formula  space group  system  functional  remark  theoretical band gap [eV]
K2TaSbO6  P4/mmm  -  G0W0 with spin-orbit coupling  -  2.80
Ti₄Ta₂C₃S₃  C2/c, No. 15  -  HSE06  -  0.00
fergusonite LuNbO₄  -  -  GW (G0W0@r²SCAN)  -  5.72
CrVO₃  P1, No. 1  -  HSE06  -  2.58
Pb5Bi4Ge2Te13  P-1  -  HSE06  -  0.97
ordered PbSnSe₀.₅Te₁.₅  R3m, No. 160  +0.5% (0001) biaxial strain  rev-vdW-DF2  -  0.27
Tb₃Si₂O₆Cl₅  C2/m, No. 12  -  HSE06  4f levels left out  6.18
Ni8Ir  I4/mmm  -  r2SCAN  -  0.00
Ta₂Mo  I4/mmm, No. 139  (1 1 0)-oriented surface, 11.3 Å slab  rMS-RPBEl  -  0.00
C₁₀H₆S₂  P-1, No. 2  pressure: 1 GPa  evGW0@r²SCAN  -  4.46
C₃H₉AlO₉  R-3, No. 148  -  HSE06  -  7.06
MgCoSn₂V₃(PO₄)₆  P1, No. 1  -  HSE06  -  1.84